Computed values

FeCo6 (R-3m) | GGA-PBEsol | net magnetic moment 11.99 μB/formula unit
marcasite-type RuTe2 (Pnnm) | r2SCANh | total magnetic moment per formula unit 0.00 μB
CdNiY (P6̄2m, hexagonal) | r²SCAN | magnetic moment 0.00 μB/formula unit
cubic ZrMnF₆ | MS2 (remark: other calculations of this phase find no net moment) | total magnetic moment 5.00 μB per formula unit
elpasolite ScLiK₂F₆ | r2SCAN+rVV10 | total magnetic moment 0.00 μB per formula unit
IrPSe (Pca2₁, orthorhombic) | r²SCAN | magnetic moment per formula unit 0.00 μB
NiCo₃Fe₈Mn₄ (I4mm, tetragonal) | r²SCAN (remark: another spin order may be lower) | magnetic moment 41.65 μB per formula unit
Na2BaMnP2O8 (P-3m1) | r2SCAN50 (remark: other calculations of this phase find no net moment) | total spin moment per formula unit 5.00 μB
CoRu₃V₄ (P4/mmm, tetragonal) | GGA-PBEsol (remark: another spin order may be lower) | total spin moment 1.34 μB/formula unit
OsMgSi (P4/nmm, tetragonal) | r²SCAN | total magnetic moment 0.00 μB per formula unit
BiPtMg (F4̄3m, cubic) | r2SCAN+rVV10 | magnetic moment 0.00 μB per formula unit
PuNiTlS₃ (Cmcm, orthorhombic) | r²SCAN | net moment per formula unit 3.0 μB
LiAg3Ru2O6 (C2/m) | PBEsol+SOC (remark: other calculations of this phase find no net moment) | total magnetic moment per formula unit 4.0 μ_B
VBaS₃ (P6₃/mmc, hexagonal) | GGA-PBE | total magnetic moment 0.74 μB per formula unit
Y₃C₉N₁₅ (C2/m, monoclinic) | r2SCAN+rVV10 | magnetic moment 0.00 μB/formula unit
BiFeTiNaO₆ (R3, rhombohedral) | AM05 (remark: another spin order may be lower) | total spin moment per formula unit 2.0 μB
Ti₃Be₂O₈ (Cmce, orthorhombic) | r²SCAN | magnetic moment 0.00 μB/formula unit
PtBa₅N (C2/c, monoclinic) | r²SCAN | total spin moment per formula unit 0.22 μB
tetragonal TiSrO₃ (I4/mcm, tetragonal) | r²SCAN | total magnetic moment 0.00 μB per formula unit
Sc6Cu2O (P21/c) | r²SCAN | magnetic moment per formula unit 0.00 μB
alpha-Cs₃Sb₂Cl₉ (P3̄m1, trigonal) | r2SCAN+rVV10 | total magnetic moment 0.00 μB/formula unit
VF4 (Pnnm) | r2SCAN+U+rVV10 | net magnetic moment 0.00 μB/formula unit
TlTiVO5 (Pna21) | r2SCAN+U | magnetic moment 0.00 μB/formula unit
Cd₅Cs₂Sb₄ (Cmcm, orthorhombic) | r2SCAN+rVV10 | magnetic moment 0.00 μB/formula unit
FeNiCu2 (I-4m2) | WC (remark: another spin order may be lower) | total spin moment 3.42 μB per formula unit
Pt₃Ni₅W₄ (P2, monoclinic) | r²SCAN | net magnetic moment 0.00 μB/formula unit
AuV₄C₂As (P6̄m2, hexagonal) | r²SCAN | magnetic moment 0.6 μB per formula unit
Ho₅Si₂B₈ (P4/mbm, tetragonal) | r²SCAN (remark: 4f moments left out) | net moment per formula unit 0.00 μB
MnP₂FeO₆ (R3, rhombohedral) | PW91 (remark: another spin order may be lower) | total magnetic moment 1.0 μB per formula unit
V₃Ca₅O₁₃ (P6₃/m, hexagonal) | HSE | total spin moment 0.00 μB per formula unit
Sc2Hf5N8 (I4/mmm) | r²SCAN | net magnetic moment 0.00 μB per formula unit
Ho₂PoS₂ (Immm, orthorhombic) | HSE06+D3 (remark: 4f moments left out) | magnetic moment per formula unit 0.00 μB